DFT results

HSE06 run on RbNa2PbF8 (rubidium sodium lead fluoride) (space group #10) finished: calculated least direct gap = 4.53 eV, calculated band gap with spin-orbit coupling = 4.51 eV
HSE06 run on TiV2O6 (space group Cm) finished: calculated least direct gap = 2.64 eV
r2SCAN+rVV10 run on Li3CeTe3 (lithium cerium telluride) (space group #148) finished: calculated least direct gap = 1.08 eV, calculated band gap with spin-orbit coupling = 1.01 eV
HSE06 run on KLaMgBr6 (potassium lanthanum magnesium bromide) (space group #163) finished: calculated least direct gap = 5.42 eV, calculated band gap with spin-orbit coupling = 5.30 eV, calculated least direct gap with spin-orbit coupling = 5.30 eV
HSE06 run on Rb2ThI5Cl (space group #107) finished: calculated least direct gap = 3.71 eV, calculated band gap with spin-orbit coupling = 3.46 eV, calculated least direct gap with spin-orbit coupling = 3.46 eV
r2SCAN+rVV10 run on SrTeSe3 (space group #62) finished: calculated least direct gap = 0.36 eV, calculated band gap with spin-orbit coupling = 0.11 eV
HSE06 run on Bi2MgSe4 (bismuth magnesium selenide) (space group #166) finished: calculated least direct gap = 1.20 eV, calculated band gap with spin-orbit coupling = 0.50 eV, calculated least direct gap with spin-orbit coupling = 0.50 eV
HSE06 run on beta-CaB4O7 finished: calculated least direct gap = 8.90 eV, density = 3.35 g/cm³, energy above competing phases = 18 meV/atom
r2SCAN+U run on CaV3O5 (calcium vanadium oxide) (space group #11) finished: calculated least direct gap = 0.41 eV
HSE06 run on VP2O4Cl7 (space group P-1) finished: calculated least direct gap = 3.18 eV, calculated band gap with spin-orbit coupling = 3.16 eV
HSE06 run on ilesite (MnSO4·4H2O) finished: calculated least direct gap = 5.55 eV
HSE06 run on La3NpO7 (space group P-1) finished: calculated least direct gap = 3.19 eV
HSE06 run on scheelite-type BaWO4 (space group #88) finished: calculated least direct gap = 6.39 eV, calculated band gap with spin-orbit coupling = 6.29 eV
HSE06 run on Li2OsBr6 (space group P-31m) finished: calculated least direct gap = 1.39 eV
HSE06 run on Sr2CuZn2P3 (strontium copper zinc phosphide) (space group #194) finished: calculated least direct gap = 1.07 eV, calculated band gap with spin-orbit coupling = 0.80 eV
HSE06 run on Ca2RuC6 (space group R-3m) finished: calculated least direct gap = 1.72 eV, density = 2.88 g/cm³, energy above competing phases = 365 meV/atom
HSE06 run on NpAsSe (space group #11) finished: calculated least direct gap = 0.62 eV
HSE06 run on CaZr4O9 (calcium zirconium oxide) (space group #12) finished: calculated least direct gap = 3.46 eV, calculated band gap with spin-orbit coupling = 3.46 eV
HSE06 run on C26H36N4O8Zn (space group #2) finished: calculated least direct gap = 4.32 eV, calculated band gap with spin-orbit coupling = 4.31 eV
HSE06 run on CaMoON2 (space group #1) finished: calculated least direct gap = 1.74 eV, calculated band gap with spin-orbit coupling = 1.73 eV
r²SCAN run on Ba3Sc2O5Te (space group #123) finished: calculated least direct gap = 2.27 eV, calculated band gap with spin-orbit coupling = 2.01 eV
HSE06 run on Rb2PrDyTe4 (rubidium praseodymium dysprosium telluride) (space group #10) (remark: 4f levels left out) finished: calculated least direct gap = 1.89 eV, calculated band gap with spin-orbit coupling = 1.60 eV, calculated least direct gap with spin-orbit coupling = 1.60 eV
HSE06 run on SrCa2PbTe4 (strontium calcium lead telluride) (space group #123) finished: calculated least direct gap = 1.71 eV
HSE06 run on C8H21NO4S (space group #2) finished: calculated least direct gap = 7.79 eV, calculated band gap with spin-orbit coupling = 7.72 eV